1. Y4BiP3S4 [I-42m]: GGA-PBEsol unit cell volume (Z = 2) 481.7 Å³